First-principles data

TlCeZnSe3 in Cmcm by r2SCAN+rVV10 => atomic volume 28.2 Å³ per atom
ScLu2AlO6 in C2/m by r2SCAN meta-GGA => mh* (harmonic average over directions) 1.269 mₑ